DFT results

Ti3O3N2 [Cm], interstitial H by DD-RSH-CAM → transition level above valence band (+1/0) 2.77 eV
HfSiO4 [I41/amd], interstitial Zn, in the growth that favours it most by r2SCAN with HSE06 band edges (remark: further charges may be stable) → formation energy with Fermi level in mid gap 3.39 eV
Cr1 Ta4 W3 [P4/mmm] by r2SCAN → field gradient Vzz (Cr) -0.87 ×10²¹ V/m², field gradient's asymmetry (Cr) 0.00, quadrupole coupling size (Cr) 3.17 MHz, highest NQR line (Cr) 1.59 MHz
tetragonal CaGeN₂(110)/rhombohedral GST124(0001) interface by r2SCAN+rVV10 → work of separation 0.38 J/m², shortest distance across 3.19 Å, interface dipole -0.26 eV
Fe1 Ni3 Zr2 [R-3m] by r2SCAN → bulk modulus 158 GPa
Ge2 Mg6 Si1 [Immm] by r2SCAN → field gradient Vzz (Ge) -0.127 ×10²¹ V/m², field gradient's asymmetry (Ge) 0.04, quadrupole coupling size (Ge) 0.603 MHz, highest NQR line (Ge) 0.101 MHz, field gradient Vzz (Si) 0.092 ×10²¹ V/m², field gradient's asymmetry (Si) 0.02
scandium monosilicide/CdZnTe₂(110) stack by r2SCAN with HSE06 band edges (remark: this method failed a lab check: a barrier's change between two contacts on one III–V crystal; this method failed a lab check: a barrier's change between two nitrides or other such compounds on Si or Ge) → electron barrier 0.42 eV, hole barrier 1.06 eV
CrV2MoN4 [P3m1] by PBEsol → lattice constant a 2.729 Å, lattice constant c 10.66 Å, density 7.391 g/cm³, mean distance to the nearest neighbour 2.040 Å, shortest distance between two atoms 2.000 Å
V2In [I4/mmm] by HSE06 → volume 15.7 Å³/atom
Ba3 Si4 [P4₂/mnm] by r2SCAN + SOC (remark: The undoped crystal's own electrons and holes change the coefficient by 10 μV/K or more up to 10¹⁹ per cm³ at 300 K, up to 10²⁰ at 600 K and up to 10²¹ at 900 K, and the second set's often at heavier doping and lower temperature too. Those values, of which some even have their sign reversed, hang on the gap, and on giving electrons and holes the same relaxation time. r2SCAN usually makes a gap too narrow. HSE06 gives these bands a gap of 0.33 eV) → undoped conductivity over relaxation time (300 K) 0.36 ×10¹⁸ per Ω m s, undoped conductivity over relaxation time (600 K) 2.3 ×10¹⁸ per Ω m s, undoped conductivity over relaxation time (900 K) 5.7 ×10¹⁸ per Ω m s
Ag2 Mg2 Y1 [I4/mmm] by r2SCAN → nearest neighbours (Ag–Ag) 2.68 Å, nearest neighbours (Mg–Ag) 2.78 Å, nearest neighbours (Y–Ag) 3.24 Å
Ni1 Pd5 Ti6 [C2/m] by r2SCAN → density 8.06 g/cm³